| crystal | symmetry | functional | Fermi velocity v_F (rms) [×10⁶ m/s] | Allen–Dynes logarithmically averaged phonon energy [meV] | root-mean-square phonon energy ħω_2 weighted by electron–phonon coupling [meV] | λ⟨(ħω)²⟩ [meV²] | energy below which phonons contribute 50% of the EPC constant λ [meV] | high-energy cut-off of the phonon spectrum [meV] |
|---|---|---|---|---|---|---|---|---|
| LaMg2Pd | Cmcm | r2SCAN meta-GGA | 0.40 | 11 | 15 | 85 | 9.9 | 31 |
| tetragonal YRu4Sn6 intermetallic | I-42m, no. 121 | PBEsol with spin–orbit coupling | 0.17 | 13 | 16 | 100 | 13 | 35 |
| tetragonal CaAg4Zn2 intermetallic | I4/mmm, no. 139 | r2SCAN meta-GGA | 0.83 | 9.6 | 13 | 61 | 11 | 24 |
| Mg2Ga5 | I4/mmm | r2SCAN meta-GGA | 0.90 | 14 | 18 | 120 | 15 | 32 |